First-principles data

[PBEsol+DMFT] Zr3IrNi2Zn3 (P-62m): linear specific heat coefficient γ = 15.489 mJ/(mol K²)